compound  space group  system  theory  remark  result  experimental value
ordered Cd₀.₂Hg₀.₆Zn₀.₂Se  Imm2, orthorhombic  -  DFT-HSE06  -  computed widest band gap in the vicinity of the Fermi level 0.514 eV; computed energy gap between occupied and unoccupied states 0.514 eV  -
CaWO₄  Cmc2₁, orthorhombic  -  DFT-r2SCAN  has imaginary modes; without LO-TO splitting  ω_max(Γ) 899 cm^-1  CaWO4 (scheelite, I41/a): highest zone-centre phonon = 912 cm⁻¹ (single crystal, Raman, Ag mode)
FeB-type YCu  Pnma, orthorhombic  -  DFT-r2SCAN  -  reflectivity at 450 nm 45 %; reflectivity at 550 nm 52 %; reflectivity at 633 nm 59 %; reflectivity at 650 nm 61 %  -
ZrTiPdAu  P4mm  -  DFT-r2SCAN  -  average net Bader charge per Zr atom 1.12 e; average net Bader charge per Ti atom 0.93 e; average net Bader charge per Pd atom -0.92 e; average net Bader charge per Au atom -1.09 e  -
Na4LiPa3S8  R-3m  -  DFT-r2SCAN  -  ΔEf -1.72 eV atom⁻¹  -
MoCr₂MnAl₂  P4mm, tetragonal  -  DFT-r2SCAN  -  bare Drude plasma energy 2.43 eV; smallest principal Drude plasma energy ħω_p 1.32 eV; lowest plasmon energy ħω_pl 19.00 eV; solar absorptance of an opaque sample 47 %; T_lum (film thickness 10 nm) 16 %; hyperbolic bandwidth 0.00 eV  -
Fr₂NaTbI₆  Fm-3m, cubic  -  r2SCAN+rVV10  -  density of states effective mass for electrons 4.3 m0; effective density of states in the conduction band at 300 K 2.2e+20 cm⁻³; energy separation to the next conduction band 0.00 eV; hole effective mass 1.3 m0; hole DOS mass mdh 5.4 m0; Nv at 300 K 3.1e+20 cm⁻³  -
C₄H₈K₂N₄NiO₁₀(11-1) slab  P2₁/c, monoclinic  O (out of CHON) termination above half a layer of C₂O₂, H₂O₂, KHO₂N, C, CHN (out of CHON) and KHO, from the bulk band edges  r2SCAN+U+rVV10  -  E_vac − E_CBM 2.62 eV  -